compound, symmetry, method, remark, result
cubic ZrCo₄Au intermetallic, F-43m, DFT-r2SCAN, -, unit-cell volume (24 atoms) 322.6 Å³
trigonal CN₂Pa₂, P-3m1, DFT-r2SCAN, -, unit-cell volume 74.15 Å³; number of atoms in the cell 5
tetragonal calcium chromium fluoride (CaCrF₄), P4/mcc, DFT-r2SCAN, -, unit-cell volume (Z = 2) 166.2 Å³; volume per atom 13.85 Å³
monoclinic NiTi intermetallic, P2₁/m, EAM (force field), doubtful: it relaxed to a cell whose proportions differ from the given one's by over 8%, unit-cell volume 56.91 Å³; number of atoms in the cell 4; volume per atom 14.23 Å³
rhombohedral BBr₂MgO₃TlZn, R3, DFT-HSE06, -, unit-cell volume (hexagonal axes) 637.0 Å³; number of atoms in the cell 27
tetragonal strontium tin germanide (Sr₅Sn₂Ge), I4/mmm, DFT-r2SCAN, -, unit-cell volume 629.0 Å³; number of formula units Z 2
monoclinic As₄BaF₁₆Sr, C2/m, rev-vdW-DF2, -, unit-cell volume 680.5 Å³; number of atoms in the cell 44
Sc4Te3Se, Fm-3m, DFT-PBEsol, -, unit-cell volume 1495 Å³; number of formula units Z 8; volume per atom 23.36 Å³
Sc6In4GaSn, I4/mmm, TM, -, unit-cell volume 510.1 Å³; number of atoms in the cell 24
monoclinic HfN₅PZn₃, Cm, r2SCAN+rVV10, -, unit-cell volume (120 atoms) 1324 Å³; volume per atom 11.03 Å³
rhombohedral Ga₄HgSb₄Te, R3m, r2SCAN+rVV10, -, unit-cell volume (hexagonal axes) 888.6 Å³; number of formula units Z 3
antifluorite lithia, -, PBE+D3, -, unit-cell volume 95.61 Å³; number of atoms in the cell 12